We ran r²SCAN on CrPt6Sb (space group P4/mmm) and found that its modulus of rigidity (G) is 53.5 GPa, its Young's modulus is 149 GPa, its Poisson's ratio (μ) is 0.39, its density is 17.7 g/cm³, its bulk modulus −V(∂P/∂V) is 219 GPa and its universal anisotropy is 0.31. We ran r2SCAN+U on Sr2NiNbO6 (space group I4/m) and found that its on-site magnetic moment m_Ni is 1.11 μB. When Be2ZnP2 (space group P-4m2) is calculated with r²SCAN, the modulus of rigidity (G) is 56 GPa and the Young's modulus is 139 GPa. We ran r²SCAN on KAu(NO3)4 (space group P21/c) and found that its ΔE_hull is 0.0 meV/atom, its crystal binding energy relative to isolated atoms is 3.66 eV atom⁻¹, its density is 3.08 g/cm³ and its DFT+SOC formation energy is -0.470 eV atom⁻¹. As measured, it has a density of 3.11 g/cm³ (X-ray density, X-ray diffraction). When Al5As2Sb3 (space group R-3m) is calculated with PET-OMAD-S (machine-learned potential), the wavenumber of the lowest-lying optical phonon at the Brillouin zone centre (negative if imaginary) is 50.10 cm-1. When Hf2V2O8(SO4) (space group Cc) is calculated with r²SCAN, the Bader partial charge averaged over Hf sites is 2.81 e, the Bader partial charge averaged over V sites is 2.33 e, the Bader partial charge averaged over S sites is 4.16 e and the Bader partial charge averaged over O sites is -1.20 e. We ran r2SCAN+U on V(BF4)F (space group C2/c) and found that its largest on-site spin moment (sphere-integrated) is 2.22 μB, its avg. spin splitting (VBM − 1 eV to VBM) is 0.012 eV, its avg. spin splitting (CBM to CBM + 1 eV) is 0.080 eV and its ΔE (lowest non-altermagnetic order minus lowest altermagnetic order) is -0.1 meV per magnetic atom. When RhSbP (space group P21/c) is calculated with r²SCAN, the Frohlich coupling strength for holes is 0.136, the polaronic binding energy of a hole is 4.4 meV, the hole polaron effective mass is 0.31 m0 and the average ħω_LO is 32 meV.